DFT results

formula	symmetry	case	functional	remark	result
HfAgGa2	P4/mmm	-	r2SCAN	-	volumetric mass density 10.30 g/cm^3; energy relative to the most stable decomposition products 68 meV/atom; cohesion energy 4.04 eV per atom; Fermi-level density of states 0.30 per eV per atom
C24H14O4	P-1	-	r2SCAN+rVV10	-	stiffness matrix element C44 5.2 GPa; stiffness matrix element C55 6.3 GPa; stiffness matrix element C66 9.1 GPa; stiffness matrix element C14 -0.8 GPa; stiffness matrix element C15 1.4 GPa; stiffness matrix element C16 -0.2 GPa
LaBiCu2O2S2	P4mm	F on O's site, in the growth that favours it most	r2SCAN with HSE06 band edges	further charges may be stable	formation energy (charge +1, Fermi level at VBM) -0.04 eV; formation energy (charge 0, Fermi level at VBM) 1.38 eV
Pa-3 PdAs2(111) on Fm-3m Cu(111)	-	-	r2SCAN+rVV10	-	W_sep 2.42 J/m2; smallest cross-interface atomic separation 2.33 angstrom; contact potential difference Φ(PdAs2) − Φ(Cu) -0.01 eV